Within r2SCAN+rVV10, TlCu2Br3 (Cmcm, orthorhombic) is found to have a bulk modulus of 25 GPa.

Within PBEsol, Ca3AsCl3 (Pm-3m, cubic) (fixed Ca3PCl3 cell) is found to have a bulk modulus of 47 GPa.

ordered Hg0.5Zn0.5Se (R3m, rhombohedral) was studied in Stillinger-Weber (force field), where its bulk modulus equals 59 GPa.

TaPt3 (Pm-3m, cubic) was studied in LDA, where its bulk modulus equals 306 GPa.

Within PBEsol, antifluorite lithium selenide is found to have a bulk modulus of 36 GPa.

KIrB (P6_3/mmc, hexagonal) was studied in r2SCAN, where its bulk modulus equals 85 GPa.

ordered InP0.5Sb0.5 (R3m, rhombohedral) was studied in PET-OMAD-S (machine-learned potential), where its bulk modulus equals 50 GPa.

Within PET-MAD-S 1.6 (machine-learned potential), HfNbCN (P3m1, trigonal) is found to have a bulk modulus of 271 GPa.

Within PBE, La3Al11 (Immm) is found to have a bulk modulus of 70 GPa.

NbSiC2 (P3m1) was studied in PBEsol, where its bulk modulus equals 205 GPa.

ilmenite-type magnesium metagermanate (under 12 GPa) was studied in PET-OMAD-S (machine-learned potential), where its bulk modulus equals 228 GPa. In experiments on MgGeO3 (ilmenite structure, R-3), the bulk modulus is 187 GPa (isothermal, pressure derivative assumed 4, static compression).

Within r2SCAN+rVV10, LiCaBi (Pnma, orthorhombic) is found to have a bulk modulus of 35 GPa.

Ru2P (diruthenium phosphide) (Fm-3m, cubic) was studied in PBEsol, where its bulk modulus equals 271 GPa.

ordered Cs0.75K0.25Br (Pm-3m, cubic) was studied in PBE, where its bulk modulus equals 11 GPa.

NiAs-type lanthanum monoiodide was studied in PBEsol, where its bulk modulus equals 52 GPa.

Within MACE-MPA-0 (machine-learned potential), ZrTaCN (P4/mmm, tetragonal) is found to have a bulk modulus of 304 GPa.